We ran r²SCAN+rVV10 on cubic YB12(110) deposited on cubic PbSe(110) and found that its shortest distance across is 2.05 Å.